Calculated properties

alpha-magnesium chloride in R-3m, rhombohedral
functional: revPBE+D3
cell volume (hexagonal axes): 202.7 Å³
number of formula units Z: 3

Ga2Al3P5 in R3m, rhombohedral
functional: PET-OMAD-S (machine-learned potential)
unit cell volume (hexagonal axes): 609.8 Å³
number of formula units Z: 3

RhSi (rhodium silicide) in P2_1/c, monoclinic
functional: HSEsol
conventional cell volume: 101.5 Å³
number of atoms in the cell: 8

BeHgZn2S4 in P3m1
functional: DFT (PBE)
conventional cell volume (8 atoms): 161.7 Å³
volume per atom: 20.21 Å³

Sr2HfRuO6 in P21/c
functional: r2SCAN meta-GGA
conventional cell volume: 257.6 Å³
number of formula units Z: 2
volume per atom: 12.88 Å³

spinel cadmium chromium selenide in Fd-3m, cubic
functional: revPBE+D3
remark: D3 may have made this false
unit cell volume: 1203 Å³
number of atoms in the cell: 56
volume per atom: 21.49 Å³

Pt3Al in Pmmn
functional: EAM (force field)
unit-cell volume: 121.4 Å³
number of formula units Z: 2

Rb3AgH4 in Imm2, orthorhombic
functional: r2SCAN meta-GGA
volume of the conventional unit cell: 352.8 Å³
number of formula units Z: 2

Ge2BiAsTe5 in Cm, monoclinic
functional: MACE-MPA-0 (machine-learned potential)
volume of the conventional unit cell (Z = 2): 574.1 Å³

CoGa3 in P4_2/mnm, tetragonal
functional: DFT (PBE)
conventional cell volume: 254.6 Å³
number of atoms in the cell: 16

WMoTe4 in P-6m2
functional: rVV10
unit cell volume: 160.3 Å³
number of atoms in the cell: 6

Hf2ZnN in Cmcm, orthorhombic
functional: r2SCAN meta-GGA
unit-cell volume (16 atoms): 238.9 Å³

SnSiO3 in P2/c, monoclinic
functional: r2SCAN meta-GGA
conventional cell volume: 892.2 Å³
number of atoms in the cell: 60

AuAlSe2 in R-3m, rhombohedral
functional: r2SCAN+SOC
cell volume V (hexagonal axes, Z = 3): 274.4 Å³

TcF6 (technetium hexafluoride) in R-3, rhombohedral
functional: r2SCAN+D3(BJ)
unit cell volume (hexagonal axes): 282.4 Å³
number of formula units Z: 3

YScAl2N4 in Cmmm
functional: PET-MAD-S 1.6 (machine-learned potential)
unit-cell volume (16 atoms): 175.6 Å³